Formula	Space group	Theory	Result
ordered SiS₀.₅Se₁.₅	No. 8	r²SCAN+D3(BJ)	cell volume V (12 atoms) 326.5 Å³
NbW₃Se₇S	No. 6	rev-vdW-DF2	cell volume V 249.0 Å³; number of atoms in the cell 12
Pd-Ag-Bi compound Pd₆AgBi	No. 123	PET-OMat-S (machine-learned potential)	cell volume V (8 atoms) 133.8 Å³; volume per atom 16.73 Å³
Rb₂(NH₂)Cl	No. 26	r²SCAN+rVV10	cell volume V 232.6 Å³; number of formula units Z 2
Co-Pd-Ni compound Co₃PdNi₆	No. 11	MACE-MPA-0 (machine-learned potential)	cell volume V (20 atoms) 229.3 Å³
titanium palladium germanide (Ti₂PdGe₂)	No. 127	GGA-PBEsol	cell volume V (Z = 2) 154.1 Å³
Fe-Co-Ni compound FeCoNi₆	No. 123	GGA-PBEsol	cell volume V 84.04 Å³; number of formula units Z 1; volume per atom 10.50 Å³
ZrWCu6	Pmm2	GGA-PBE	cell volume V (Z = 1) 110.0 Å³